{"formula": "Sc6MgZnO2", "sg": "Fm-3m", "xc": "PBEsol", "cell volume V [Å³]": 670.7, "number of atoms in the cell": 40}
{"formula": "Hf3C2", "sg": "Fddd", "xc": "r2SCAN+rVV10", "cell volume V [Å³]": 1184, "number of formula units Z": 16}
{"formula": "CaNi3", "sg": "R-3m", "xc": "r2SCAN+rVV10", "volume of the conventional unit cell (hexagonal axes) [Å³]": 504.0, "number of formula units Z": 9, "volume per atom [Å³]": 14.00}
{"formula": "Mg4ZnCd3S8", "sg": "P1", "xc": "HSE06", "cell volume V [Å³]": 373.4, "number of formula units Z": 1, "volume per atom [Å³]": 23.34}
{"formula": "Ge8STe7", "sg": "Pmmm", "xc": "PBEsol", "volume of the unit cell (16 atoms) [Å³]": 398.5}
{"formula": "Sr2Mg2SiGe", "sg": "P4mm", "xc": "optB88-vdW", "cell volume V [Å³]": 158.5, "number of formula units Z": 1}
{"formula": "VWCu2", "sg": "Cmmm", "xc": "HISS+SOC", "unit-cell volume (Z = 2) [Å³]": 105.3}
{"formula": "KCuH2O2", "sg": "C2", "xc": "PBEsol+D3(BJ)", "unit cell volume (12 atoms) [Å³]": 151.8}
{"formula": "CoSc2CrO6", "sg": "R3", "xc": "PBE", "conventional cell volume (hexagonal axes, Z = 3) [Å³]": 311.4}
{"formula": "Bi7Ge8NbTe20", "sg": "Cm", "xc": "r2SCAN+rVV10", "cell volume (Z = 2) [Å³]": 2221}
{"formula": "MgGa2Te3Se", "sg": "P1", "xc": "MS-PBEl", "unit cell volume (Z = 1) [Å³]": 222.8}
{"formula": "HfTiMo2W2O18", "sg": "I4mm", "xc": "PET-OMat-S (machine-learned potential)", "volume of the conventional unit cell [Å³]": 712.3, "number of formula units Z": 2, "volume per atom [Å³]": 14.84}
{"formula": "A15 Ti3Au", "xc": "optB88-vdW", "volume of the unit cell [Å³]": 131.8, "number of atoms in the cell": 8, "volume per atom [Å³]": 16.47}
{"formula": "Y2Sc2SnSiO", "sg": "C2/m", "xc": "r²SCAN", "unit cell volume (Z = 4) [Å³]": 583.2}
{"formula": "LaZrF7", "sg": "Cmcm", "xc": "PBE0", "conventional cell volume [Å³]": 713.5, "number of formula units Z": 4}
{"formula": "K2ThBr6", "sg": "P-31m", "xc": "r2SCAN+rVV10+SOC", "unit cell volume [Å³]": 354.0, "number of atoms in the cell": 9}
{"formula": "K2TiH6", "sg": "Fm-3m", "xc": "r²SCAN", "cell volume V (36 atoms) [Å³]": 604.8}
{"formula": "Ti2VW", "sg": "Fm-3m", "xc": "PET-OMat-S (machine-learned potential)", "unit cell volume [Å³]": 253.1, "number of formula units Z": 4, "volume per atom [Å³]": 15.82}
{"formula": "CdMgZn4Te6", "sg": "Cm", "xc": "PBEsol", "unit-cell volume [Å³]": 716.1, "number of atoms in the cell": 24}
{"formula": "PbCdSTe", "sg": "R3m", "xc": "BEEF-vdW", "volume of the unit cell (hexagonal axes) [Å³]": 431.4, "number of formula units Z": 3}
{"formula": "TaPt", "sg": "P4/mmm", "xc": "MS2", "unit cell volume [Å³]": 31.62, "number of formula units Z": 1, "volume per atom [Å³]": 15.81}
{"formula": "LaZn2SbAs", "sg": "P4/nmm", "xc": "HSE12s", "cell volume V [Å³]": 231.5, "number of atoms in the cell": 10, "volume per atom [Å³]": 23.15}
{"formula": "Cu4InSn", "sg": "F-43m", "xc": "r²SCAN", "unit cell volume [Å³]": 359.0, "number of formula units Z": 4}
{"formula": "ZrTiN2", "sg": "R-3m", "xc": "r²SCAN", "unit cell volume (hexagonal axes, 12 atoms) [Å³]": 129.4}